## orthorhombic CdGeMgSe₄ (space group Pnma, No. 62), gap: G0W0, wavelength: 589, thickness: 500
r2SCAN with independent particles and G0W0's gap results
polarization anisotropy of the absorption onset: 0.21 eV
abs. coeff. (589 nm): 0.00 per μm
maximum theoretical power conversion efficiency (PCE) of a solar absorber layer 500 nm thick: 5.2 %
independent-particle electronic dielectric constant: 6.41

## orthorhombic Co₂Fe₃Y (space group Cccm, No. 66)
r2SCAN results
net spin moment: 1.76 μ_B/atom